{"formula": "Al4CuIr", "sg": "I422", "xc": "PET-OMAD-S (machine-learned potential)", "mean linear thermal expansion coefficient at 300 K [10⁻⁶/K]": 13.29, "mean Grüneisen parameter at 300 K": 1.954, "heat capacity at constant pressure at 300 K [J/(mol K)]": 141.42, "entropy at 298.15 K [J/(mol K)]": 187.62}